First-principles data

## cubic HfTa<sub>3</sub>N<sub>4</sub> (space group Pm-3m, No. 221)
DFT (r2SCAN) results
modulus of rigidity: 140 GPa
E: 367 GPa